Simulation summary

| formula | symmetry | case | theory | remark | result |
|---|---|---|---|---|---|
| Ba2Ta6O15(SeO3)2 | #12 | - | DFT (r2SCAN) | - | elastic constant (C11) 267 GPa; elastic constant (C12) 109 GPa; elastic constant (C13) 110 GPa; elastic constant (C22) 217 GPa; elastic constant (C23) 87.9 GPa; elastic constant (C33) 186 GPa |
| PtAs2 | #205 | (100) slab, top layer As, then Pt, from the bulk band edges | hybrid DFT (HSE06) | - | surface electron affinity 4.9 eV |
| Ta6NiRh | Pm-3 | - | DFT (r2SCAN) | - | plasma frequency 2.78 eV; rms Fermi velocity 2.71 ×10⁵ m/s; resistivity times mean free path 20.3 ×10⁻¹⁶ Ω m² |
| Fm-3m Pd(111) on Pm-3m CuAu3(111) | - | - | r²SCAN+rVV10 | - | work of separation 3.46 J/m²; shortest distance across 2.69 Å; contact potential 0.09 eV |
| Nd(OH)2Cl | #11 | free carriers (electrons) | hybrid DFT (HSE06) | - | highest power factor over relaxation time (300 K) 4.0 ×10¹⁰ W/(m K² s); highest power factor over relaxation time (600 K) 12 ×10¹⁰ W/(m K² s); highest power factor over relaxation time (900 K) 23 ×10¹⁰ W/(m K² s) |
| tetragonal Sr2ZnN2(001)/cubic BaO(100) junction | - | - | r²SCAN+rVV10 with HSE06 band edges | - | valence offset (film less substrate) 1.40 eV; conduction offset (film less substrate) -0.208 eV |
| MnVCl4 | #74 | - | r²SCAN+U | - | formation energy -1.6 eV/atom |
| CdAl4As4Se | R3m | self-trapped electron | DFT (r2SCAN) | no self-trapped carrier was found | trapping energy 0.00 eV |